First-principles data

| Crystal | Symmetry | Theory | V/N [Å3/atom] |
|---|---|---|---|
| Ac3MgAlS7 | P63 | r2SCAN | 24.9 |
| VIrGa | P-62m | r2SCAN | 14.1 |
| BaAu3Si | I4mm | OFR2 | 22.0 |
| Ba2CaNbS6 | C2/m | SevenNet-0 (machine-learned potential) | 26.4 |
| InAu3Sn | Pmmn | SevenNet-l3i5 (machine-learned potential) | 22.0 |
| MgPd5P | P4/mmm | optB86b-vdW | 15.1 |
| ThZr7O8Se8 | R3 | r2SCANh | 17.1 |
| Fe6CoNi5 | P2/m | EAM (force field) | 11.3 |